{"compound": "SmPtGeBr7", "space_group": "Cmcm", "method": "r2SCAN+rVV10", "conventional cell volume [Å³]": 1292, "number of atoms in the cell": 40}